First-principles data

We ran r2SCAN+rVV10 on Cs6PdI4 (space group R-3c, No. 167) and found that its net magnetisation per formula unit is 0.00 μB.

We ran r2SCAN+rVV10 on RbAu3Se2 (space group P-3m1, No. 164) and found that its total magnetic moment per formula unit is 0.00 μB.

When Y8MoSi7O28 (space group Cm, No. 8) is calculated with r2SCAN0 (remark: the magnetic order is undecided), the net moment per formula unit is 2.00 μB.

We ran r2SCANh on ZnMoN2 (space group P6_3/mmc, No. 194) and found that its net moment per formula unit is 0.00 μB.